Simulation summary

| compound | symmetry | case | functional | remark | result |
|---|---|---|---|---|---|
| zirconium sulfide ZrS₃ | P2₁/m | [100] axis strained uniaxially by +1.5% | GFN1-xTB (tight binding) | doubtful: it relaxed to a cell whose proportions differ from the given one's by over 8% | lowest optical phonon frequency at Γ (imaginary shown as negative) 78.19 cm-1 |
| amorphous 42.6Ta₂O₅·21.3Sc₂O₃·27.9HfO₂·8.2SiO₂ | - | - | r²SCAN+rVV10 | a learned potential made the glass | dens. 7.15 g/cm3 |
| MnNi2 | Fd-3m | - | HSE06 | not the ground state | magnetic moment per atom 1.87 μB/atom |
| cobalt palladium platinum telluride CoPd₂PtTe₆ | R3̄ | - | PBEsol+DMFT | - | largest lasting magnetic moment of any d shell in the paramagnetic regime 0.203 μ_B; maximum instantaneous local moment of a d shell 1.370 μ_B; QP mass enhancement 1.120 |